At the r2SCAN+rVV10 level, a neutral Te vacancy in MoTe2 [P21/m] shows a change of the net moment by a vacancy of 0.00 μB.

At the r2SCAN+rVV10 level, hexagonal Na₂Sc₆Hf₃N₆ [No. 194] shows a density of 5.85 g/cm³, an energy above competing phases of 79 meV/atom, a cohesive energy of 6.02 eV/atom and a states at Fermi level of 0.33 per eV per atom.

According to HSE06 with spin–orbit coupling, electron carriers in orthorhombic KBaPO₄ [No. 62] has a highest power factor over relaxation time (300 K) of 2.9 ×10¹⁰ W/(m K² s), a highest power factor over relaxation time (600 K) of 7.9 ×10¹⁰ W/(m K² s) and a highest power factor over relaxation time (900 K) of 14 ×10¹⁰ W/(m K² s).

According to DFT (r2SCAN), trigonal MgLaPt₂P₂ [No. 164] (remark: without LO-TO splitting) has a top optical phonon of 317 cm-1.